r2SCAN gives AsLi2Te4Tl (I-42m) a unit cell volume (16 atoms) of 504.8 Å³.

r2SCAN-L predicts that CrB (Cmcm) has a unit cell volume of 66.06 Å³ and a number of formula units Z of 4.

PBEsol predicts that CaO2Zn (Pmmn) has a unit cell volume of 92.68 Å³ and a number of formula units Z of 2.

r2SCAN+rVV10 gives NaHgReO4 (Cmcm) a unit cell volume of 538.2 Å³, a number of atoms in the cell of 28 and a volume per atom of 19.22 Å³.

PET-OMAD-S (machine-learned potential) gives L12 Al3Ti a unit cell volume (Z = 1) of 61.58 Å³ and a volume per atom of 15.39 Å³.

r2SCAN gives HfPd2Pt6 (Immm) a unit cell volume of 280.4 Å³, a number of formula units Z of 2 and a volume per atom of 15.58 Å³.

MACE-MPA-0+D3(BJ) (machine-learned potential) predicts that AgCaP (P-62m) has a unit cell volume of 173.5 Å³, a number of formula units Z of 3 and a volume per atom of 19.28 Å³.

PBEsol gives CHfNNb (P3m1) a unit cell volume (4 atoms) of 45.19 Å³.

r2SCAN+rVV10 predicts that K3Na3ScCl8 (R-3m) has a unit cell volume (hexagonal axes) of 1205 Å³ and a number of formula units Z of 3.

r2SCAN predicts that AlCuZr2 (P4/mmm) has a unit cell volume (4 atoms) of 72.24 Å³ and a volume per atom of 18.06 Å³.

WC gives Pd (Fm-3m) a unit cell volume of 58.31 Å³ and a number of atoms in the cell of 4.

r2SCAN+rVV10 predicts that Dy4S4Te3 (C2/m) has a unit cell volume of 599.5 Å³ and a number of atoms in the cell of 22.